First-principles data

BaPb2F6 in P4mm, #99 / DFT-r2SCAN / net spin moment 0.00 μB per atom
NaGaSnO4 in P2_1/m, #11 / DFT-r2SCAN / net spin moment 0.00 μB per atom
PbHfS3 in Pnma / r2SCAN+rVV10 / net spin moment 0.00 μB per atom
BiHg2F5 in Amm2, #38 / optB86b-vdW / net spin moment 0.00 μB per atom
CaAc2Te7 in Cmcm, #63 / r2SCAN+rVV10 / net spin moment 0.00 μB per atom
BaHo2ZnO5 in I4/mcm, #140 / DFT-PBE (remark: 4f moments left out) / net spin moment 0.00 μB per atom
AuAsI4 in C2, #5 / DFT-r2SCAN / net spin moment 0.00 μB per atom
FeCo2Ni2Al3 in Pn-3m, #224 / DFT-r2SCAN / net spin moment 0.87 μB per atom
K2CoGaO4 in C2, #5 / r2SCAN+U / net spin moment 0.00 μB per atom
BaFe2Te4 in I4/m, #87 / r2SCAN+rVV10 / net spin moment 0.00 μB per atom
Mo2Fe3As in P63/mmc / DFT-r2SCAN / net spin moment 0.00 μB per atom
CsCN3H4 in Pnma / DFT-r2SCAN / net spin moment 0.00 μB per atom
Sc4Fe7Ge6 in Im-3m, #229 / DFT-r2SCAN / net spin moment 0.49 μB per atom
Ni3Zr4S8 in P3m1 / DFT-r2SCAN / net spin moment 0.00 μB per atom
Ag3O in P6322 / DFT-r2SCAN / net spin moment 0.00 μB per atom
Li3AgTe2 in Ia-3, #206 / DFT-r2SCAN / net spin moment 0.00 μB per atom
La2NiRuO6 in P2_1/c, #14 / r2SCAN+U / net spin moment 0.00 μB per atom
Sr5Fe6O18 in R3m / DFT-r2SCAN / net spin moment 0.34 μB per atom
B6Sb in Pm-3m, #221 / DFT-PBE / net spin moment 0.00 μB per atom
SrCoO2 in Pnma, #62 / r2SCAN+U / net spin moment 0.00 μB per atom
BaRu2Ge2 in Fddd, #70 / DFT-r2SCAN / net spin moment 0.00 μB per atom
HfIr in P4/mmm / DFT-r2SCAN / net spin moment 0.00 μB per atom
Ra2TlBi2 in Immm, #71 / r2SCAN+rVV10 / net spin moment 0.00 μB per atom
(SBrF2)(AsF6) in P2_1, #4 / r2SCAN+D4 / net spin moment 0.00 μB per atom
Cs4Na2Se3 in C2/m, #12 / DFT-PBE / net spin moment 0.00 μB per atom
Li2Hg in P6/mmm, #191 / DFT-r2SCAN / net spin moment 0.00 μB per atom
AgSnSeI in P3m1 / DFT-r2SCAN / net spin moment 0.00 μB per atom
HfSiS in I4/mmm, #139 / DFT-PBEsol / net spin moment 0.00 μB per atom
RbTlAl2Te4 in I422, #97 / r2SCAN+rVV10 / net spin moment 0.00 μB per atom
NaBa3SbO6 in R-3c / DFT (LDA) / net spin moment 0.00 μB per atom
KLuSe2 in R-3m, #166 / r2SCAN+rVV10 / net spin moment 0.00 μB per atom
Li2ThO3 in Immm, #71 / DFT-r2SCAN / net spin moment 0.00 μB per atom